{"formula": "Zr4GaPN2", "sg": "P-6m2", "xc": "PET-OMat-S (machine-learned potential)", "unit cell volume (Z = 1) [Å³]": 126.4}
{"formula": "LiYPtSn", "sg": "#216", "xc": "AM05", "unit cell volume (16 atoms) [Å³]": 293.4}
{"formula": "LiBaCeBr6", "sg": "#163", "xc": "r²SCAN+U", "unit cell volume [Å³]": 648.4, "number of formula units Z": 2}
{"formula": "Ba4Mo3O10", "sg": "#139", "xc": "r2SCAN", "unit cell volume [Å³]": 486.5, "number of formula units Z": 2}
{"formula": "InGaP2", "sg": "#156", "xc": "PBEsol", "unit cell volume [Å³]": 90.73, "number of formula units Z": 1}
{"formula": "ordered Zn0.25Cd0.5Hg0.25S0.75Se0.25", "sg": "#6", "xc": "r²SCAN+D4", "unit cell volume [Å³]": 195.9, "number of atoms in the cell": 8, "volume per atom [Å³]": 24.48}
{"formula": "BeRh", "sg": "#221", "xc": "PBEsol", "unit cell volume [Å³]": 20.88, "number of atoms in the cell": 2}
{"formula": "RbGaC9Te2", "sg": "Fmmm", "xc": "r2SCAN", "unit cell volume [Å³]": 2016, "number of formula units Z": 8}
{"formula": "Zn5Al", "sg": "#65", "xc": "r2SCAN", "unit cell volume (12 atoms) [Å³]": 177.1}
{"formula": "face-centered cubic cobalt metal", "xc": "RPBE", "unit cell volume [Å³]": 45.02, "number of atoms in the cell": 4, "volume per atom [Å³]": 11.25}
{"formula": "ThP2", "sg": "#62", "xc": "r²SCAN+rVV10", "unit cell volume (Z = 4) [Å³]": 261.6}
{"formula": "ordered Si0.5Ge0.5", "sg": "#194", "xc": "GFN1-xTB (tight binding)", "unit cell volume [Å³]": 74.32, "number of atoms in the cell": 4}
{"formula": "C4H3ClN2", "sg": "#14", "xc": "rVV10", "unit cell volume [Å³]": 455.4, "number of formula units Z": 4}
{"formula": "Pb4SnS3Se2", "sg": "#107", "xc": "PET-OMAD-S (machine-learned potential)", "unit cell volume [Å³]": 527.8, "number of atoms in the cell": 20}
{"formula": "HgAsP", "sg": "#160", "xc": "PBEsol", "unit cell volume (hexagonal axes, 9 atoms) [Å³]": 212.3}
{"formula": "AgZn", "sg": "#123", "xc": "PBE", "unit cell volume [Å³]": 32.30, "number of formula units Z": 1, "volume per atom [Å³]": 16.15}
{"formula": "ReB2-type manganese diboride", "sg": "#194", "xc": "PBEsol", "unit cell volume [Å³]": 45.24, "number of formula units Z": 2}
{"formula": "HfNb3N4", "sg": "#25", "xc": "PET-MAD-S 1.6 (machine-learned potential)", "unit cell volume (Z = 1) [Å³]": 86.97}
{"formula": "SrSc2SnO6", "sg": "R32", "xc": "PBE", "unit cell volume (hexagonal axes) [Å³]": 400.0, "number of formula units Z": 3}
{"formula": "4H-zinc monosulfide", "xc": "MACE-MPA-0+D3(BJ) (machine-learned potential)", "unit cell volume (Z = 4) [Å³]": 156.0}
{"formula": "PtSi (platinum monosilicide)", "sg": "#194", "xc": "PBEsol", "unit cell volume [Å³]": 62.65, "number of atoms in the cell": 4, "volume per atom [Å³]": 15.66}
{"formula": "Sr5Mg", "sg": "#123", "xc": "r2SCAN", "unit cell volume (6 atoms) [Å³]": 301.3}
{"formula": "Y3IrGa5", "sg": "#189", "xc": "r2SCAN", "unit cell volume (Z = 1) [Å³]": 177.2}
{"formula": "HfTi3Mn2", "sg": "P4/mmm", "xc": "BEEF-vdW", "unit cell volume [Å³]": 92.37, "number of formula units Z": 1}
{"formula": "Rb3La2PrTe6", "sg": "#12", "xc": "r²SCAN+rVV10", "unit cell volume (Z = 2) [Å³]": 962.4, "volume per atom [Å³]": 40.10}
{"formula": "B2 LuPd", "xc": "B3LYP", "unit cell volume (2 atoms) [Å³]": 42.16, "volume per atom [Å³]": 21.08}
{"formula": "SrMgLa2", "sg": "#25", "xc": "PET-OMat-S (machine-learned potential)", "unit cell volume (4 atoms) [Å³]": 147.6, "volume per atom [Å³]": 36.89}
{"formula": "PdNiIn2Bi", "sg": "P3m1", "xc": "MACE-MPA-0 (machine-learned potential)", "unit cell volume (5 atoms) [Å³]": 105.0, "volume per atom [Å³]": 21.00}
{"formula": "PtCu", "sg": "#198", "xc": "r²SCAN+rVV10", "unit cell volume [Å³]": 108.9, "number of atoms in the cell": 8, "volume per atom [Å³]": 13.61}
{"formula": "PtTe", "sg": "Cmcm", "xc": "r²SCAN+SOC", "unit cell volume (8 atoms) [Å³]": 178.3}
{"formula": "MnCu3Te4", "sg": "#215", "xc": "PBEsol", "unit cell volume [Å³]": 189.3, "number of formula units Z": 1}
{"formula": "Fe2CoCu", "sg": "#47", "xc": "PBEsol", "unit cell volume [Å³]": 43.83, "number of atoms in the cell": 4, "volume per atom [Å³]": 10.96}